Computed values

According to DFT (r2SCAN), SrAg3Al2 (space group #63) has an Al quadrupolar coupling constant C_Q (absolute value) of 3.10 MHz and a highest ν_NQR(Al) of 0.902 MHz.
According to DFT (r2SCAN), Ag2CuSbS4 (space group #121) has a S quadrupolar coupling constant C_Q (absolute value) of 29.2 MHz and a highest ν_NQR(S) of 14.8 MHz.
At the r2SCAN+rVV10 level, Tl2Zr(BO3)2 (space group R-3m) shows an O quadrupolar coupling constant C_Q (absolute value) of 3.27 MHz and a highest ν_NQR(O) of 0.875 MHz.
At the DFT (r2SCAN) level, ZrTi2ZnN (space group #123) shows a Ti quadrupolar coupling constant C_Q (absolute value) of 56.7 MHz, a highest ν_NQR(Ti) of 12.1 MHz, a zz component of the Zn electric-field-gradient tensor in its principal axis system of 1.66 ×10²¹ V/m², an EFG asymmetry parameter η at the Zn site of 0.00, a Zn quadrupolar coupling constant C_Q (absolute value) of 4.89 MHz and a highest ν_NQR(Zn) of 1.47 MHz.
At the DFT (r2SCAN) level, CoRh6Pd (space group C2/m) shows a Pd quadrupolar coupling constant C_Q (absolute value) of 16.1 MHz and a highest ν_NQR(Pd) of 4.77 MHz.
According to DFT (r2SCAN), BiRu2O6 (space group P-31m) has a Ru quadrupolar coupling constant C_Q (absolute value) of 32.2 MHz, a highest ν_NQR(Ru) of 9.65 MHz, a zz component of the O electric-field-gradient tensor in its principal axis system of -5.96 ×10²¹ V/m², an EFG asymmetry parameter η at the O site of 0.12, an O quadrupolar coupling constant C_Q (absolute value) of 3.69 MHz and a highest ν_NQR(O) of 1.10 MHz.
According to r2SCAN+rVV10, orthorhombic GeS (space group #62) has a S quadrupolar coupling constant C_Q (absolute value) of 10.6 MHz and a highest ν_NQR(S) of 5.29 MHz.
According to r2SCAN+U, BiMg30NiO32 (space group #47) has a Ni quadrupolar coupling constant C_Q (absolute value) of 112 MHz and a highest ν_NQR(Ni) of 56.0 MHz.
According to DFT (r2SCAN), Sr6YAl(BO3)6 (space group R-3) has a B quadrupolar coupling constant C_Q (absolute value) of 2.63 MHz and a highest ν_NQR(B) of 1.32 MHz.
According to r2SCAN+rVV10, Sr2CaP4 (space group #43) has a Ca quadrupolar coupling constant C_Q (absolute value) of 2.82 MHz and a highest ν_NQR(Ca) of 0.584 MHz.
According to r2SCAN+U, MnGe2O6 (space group P42/mnm) has a Ge quadrupolar coupling constant C_Q (absolute value) of 14.9 MHz and a highest ν_NQR(Ge) of 2.41 MHz.
According to r2SCAN+U, CuTcF7 (space group #15) has a Tc quadrupolar coupling constant C_Q (absolute value) of 31.3 MHz and a highest ν_NQR(Tc) of 4.90 MHz.
According to r2SCAN+rVV10, Mg2InBi2 (space group #127) has an In quadrupolar coupling constant C_Q (absolute value) of 48.3 MHz, a highest ν_NQR(In) of 8.05 MHz, a zz component of the Bi electric-field-gradient tensor in its principal axis system of 48.9 ×10²¹ V/m², an EFG asymmetry parameter η at the Bi site of 0.48, a Bi quadrupolar coupling constant C_Q (absolute value) of 499 MHz and a highest ν_NQR(Bi) of 81.6 MHz.
According to DFT (r2SCAN), KVO2(SeO4)·3H2O (space group #4) has a V quadrupolar coupling constant C_Q (absolute value) of 8.93 MHz, a highest ν_NQR(V) of 1.77 MHz, a zz component of the Se electric-field-gradient tensor in its principal axis system of -6.63 ×10²¹ V/m² and an EFG asymmetry parameter η at the Se site of 0.28.
According to DFT (r2SCAN), MgPd2Au5 (space group Pbam) has a Pd quadrupolar coupling constant C_Q (absolute value) of 43.7 MHz and a highest ν_NQR(Pd) of 13.0 MHz.
According to r2SCAN+rVV10, C11H11BrO2S (space group P-1) has a Br quadrupolar coupling constant C_Q (absolute value) of 541 MHz and a highest ν_NQR(Br) of 271 MHz.
According to DFT (r2SCAN), Sr2ZrGeS5 (space group #36) has a Ge quadrupolar coupling constant C_Q (absolute value) of 24.6 MHz and a highest ν_NQR(Ge) of 3.79 MHz.
At the r2SCAN+rVV10 level, Na2LiIBr6 (space group #1) shows an I quadrupolar coupling constant C_Q (absolute value) of 2597 MHz and a highest ν_NQR(I) of 777 MHz.
According to DFT (r2SCAN), CaNiAl3 (space group #107) has a Ni quadrupolar coupling constant C_Q (absolute value) of 3.39 MHz and a highest ν_NQR(Ni) of 1.70 MHz.
According to r2SCAN+rVV10, RbTlGeSe2S (space group C2/m) has a S quadrupolar coupling constant C_Q (absolute value) of 24.1 MHz and a highest ν_NQR(S) of 12.7 MHz.
At the DFT (r2SCAN) level, CaPd4As2 (space group #136) shows an As quadrupolar coupling constant C_Q (absolute value) of 37.6 MHz and a highest ν_NQR(As) of 21.6 MHz.
At the DFT (r2SCAN) level, layered perovskite Sr2RuO4 (space group I4/mmm) shows a Ru quadrupolar coupling constant C_Q (absolute value) of 32.3 MHz and a highest ν_NQR(Ru) of 9.68 MHz.
At the DFT (r2SCAN) level, BaPdPtGa3 (space group Cmcm) shows a Pd quadrupolar coupling constant C_Q (absolute value) of 56.0 MHz and a highest ν_NQR(Pd) of 14.9 MHz.
According to r2SCAN+U, KNiAsO4·H2O (space group #31) has a Ni quadrupolar coupling constant C_Q (absolute value) of 4.60 MHz, a highest ν_NQR(Ni) of 2.30 MHz, a zz component of the H electric-field-gradient tensor in its principal axis system of 3.58 ×10²¹ V/m², an EFG asymmetry parameter η at the H site of 0.07, a H quadrupolar coupling constant C_Q (absolute value) of 0.248 MHz and a highest ν_NQR(H) of 0.190 MHz.